According to r2SCAN+rVV10, monoclinic Ba4PdCu (P2/m, no. 10) has a volume per atom of 45 Å³ per atom. At the r2SCAN level, Si2B (I41/amd) shows a volume per atom of 15 Å³ per atom.